According to r2SCAN+U, CrTaO4 (chromium tantalate) (space group P2/c) has a net magnetic moment μ of 0.00 μB/atom.
At the DFT-r2SCAN level, Hf10CuSb5 (space group I422) shows an enthalpy of formation of -0.53 eV per atom.
At the DFT-r2SCAN level, Y4Ir7Si6 (space group Im-3m) shows a volume per atom of 16.6 Å3/atom.
According to DFT-r2SCAN, tin-119 Mössbauer spectra of Sc7Sn (space group Fm-3m) has a δ(Sn) relative to CaSnO3 or SnO2 of 1.67 mm/s, a Sn Mössbauer ΔEQ of -0.04 mm/s, an electric field gradient Vzz at Sn of 0.49 ×10²¹ V/m² and an asymmetry parameter η of the Sn EFG tensor of 0.00.
At the r2SCAN+rVV10 with HSE06 band edges level, cubic ZrB12(110) on top of cubic ZrO2(110) (remark: this method failed a lab check: a barrier's change between two metals on one substrate) shows a Schottky barrier to the conduction band of 1.28 eV and a Schottky barrier to the valence band of 3.72 eV.
According to r2SCAN+rVV10, CuRh4Ti5 (space group P4/mmm) has an enthalpy of formation of -0.65 eV per atom.
At the DFT-HSE06 level, K2SI3Br3 (space group Fmm2) shows a maximum distance from I to its first-shell neighbors of 2.699 Å.
According to DFT-r2SCAN, PtNi4 (space group Immm) has an enthalpy of formation of -0.04 eV per atom.
At the r2SCAN+rVV10 level, SrSn3I8 (space group R-3m) shows a monolayer ionization energy of 6.17 eV, an E_vac − E_CBM (monolayer) of 3.64 eV, a layer thickness z_max − z_min from atomic coordinates of 3.69 Å, a single-layer strain on separation from the parent crystal of 0.0 %, an interlayer d-spacing of the bulk of 7.03 Å and a minimum interlayer atom–atom distance of 4.23 Å.
According to DFT-r2SCAN, Bi3AmRu4O14 (space group R-3m) has a density of states at the Fermi energy including spin-orbit interaction of 0.29 per eV per atom.
At the r2SCAN+U level, MnGaF5 (space group Immm) shows a rate of change of the band gap with pressure of -6.8 meV/GPa, a calculated change in band gap per unit volumetric strain of 0.66 eV, a calculated hydrostatic deformation potential of the lowest direct gap (dE/d ln V) of 0.66 eV, a logarithmic volume derivative of the magnetic moment of 0.04 and a bulk modulus of 97.7 GPa.
According to r2SCAN+rVV10, Bi3AsS6 (space group P21/m) has a calculated density of 5.78 g/cm^3, a decomposition energy (negative if stable) of 71 meV atom⁻¹ and a cohesive energy of 3.23 eV per atom.
According to DFT-HSE06, MgCd2S2Se (space group P1) (remark: without LO-TO splitting) has a top zone-centre optical mode of 296 cm⁻¹.
At the r2SCAN+rVV10 level, Sr5Sn2Te2 (space group Cmce) shows an E_above_hull of 0.0 meV atom⁻¹, a cohesive energy of 3.77 eV per atom, a calculated density of 4.86 g/cm^3 and a SOC-corrected formation energy of -1.364 eV per atom.
At the DFT-r2SCAN level, Li2AgP4O12 (space group P-1) shows a 4d-projected electron count per Ag site in the occupied bands of 9.4, an occupied Ag 4d band center relative to the valence band maximum of -3.01 eV, a 3p-projected electron count per P site in the occupied bands of 1.1, an occupied P 3p band center relative to the valence band maximum of -6.48 eV, a 2p-projected electron count per O site in the occupied bands of 5.0 and an occupied O 2p band center relative to the valence band maximum of -3.65 eV.
According to r2SCAN+U, Ca2NbMoO6 (space group P21/c) has a CBM effective mass of 1.00 m_0.
According to DFT-r2SCAN, La2RuIrB2N2 (space group P-4m2) has an orbital-resolved DOS at EF for La 5d (eV⁻¹ per La atom) of 0.23, an orbital-resolved DOS at EF for La 4f (eV⁻¹ per La atom) of 0.031, an orbital-resolved DOS at EF for Ru 4d (eV⁻¹ per Ru atom) of 0.74, an orbital-resolved DOS at EF for Ir 5d (eV⁻¹ per Ir atom) of 0.49, an orbital-resolved DOS at EF for B 2p (eV⁻¹ per B atom) of 0.18 and an orbital-resolved DOS at EF for N 2p (eV⁻¹ per N atom) of 0.055.
According to DFT-PBEsol, MgLa3Y2 (space group P4/mmm) (+1.5% uniaxial strain along [110], other dimensions held) (remark: without LO-TO splitting) has a top zone-centre optical mode of 194 cm⁻¹.
At the DFT-r2SCAN level, Ni5PdTe8 (space group F-43m) shows a mean Bader atomic volume of nickel of 13.3 Å3, a mean Bader atomic volume of palladium of 23.2 Å3 and a mean Bader atomic volume of tellurium of 27.9 Å3.
According to r2SCAN shifted to the HSE06 gap, Rb2K2O(NO2)2 (space group Immm) has a calculated absorption threshold measured from the band-gap energy of 0.23 eV, a photon energy hν at the 10 per micron onset of direct absorption of 6.27 eV, an optical absorption coefficient for vertical transitions at a wavelength of 589 nm of 2.4 per μm and an ideal solar cell efficiency for a 0.5 μm thick absorber with direct absorption only of 19.9 %.
According to r2SCAN+D3(BJ)-ATM, a (11-20) slab of RbLiPdF6 (space group P312) (film 7.9 angstroms in thickness) has a surface IP of 7.70 eV.
According to HSE06 + SOC, electrons in the conduction band of BaGaAsO (space group P63mc) has a thermopower at 900 K for a doping level of 1e+18 cm⁻³ of -496 μV/K, a thermopower at 900 K for a doping level of 1e+19 cm⁻³ of -298 μV/K and a thermopower at 900 K for a doping level of 1e+20 cm⁻³ of -111 μV/K.
According to r2SCAN+rVV10 with HSE06 band edges, β-SiB3(010) on orthorhombic ZnSb(010) has an Ev(film) - Ev(substrate) of -0.93 eV.
According to DFT-r2SCAN, SrZrV2O8 (space group P-3m1) has a bulk elastic modulus of 76 GPa.